Calculated properties

| crystal | symmetry | method | result |
|---|---|---|---|
| Ba2PdZn6Al | No. 166 | r²SCAN | average Bader volume of Ba 29.1 Å^3; average Bader volume of Pd 23.5 Å^3; average Bader volume of Zn 20.6 Å^3; average Bader volume of Al 20.0 Å^3 |
| SrAg3In4 | P4/mmm | r²SCAN | spectral reflectance R(λ) at 450 nm 70 %; spectral reflectance R(λ) at 550 nm 70 %; spectral reflectance R(λ) at 633 nm 71 %; spectral reflectance R(λ) at 650 nm 74 % |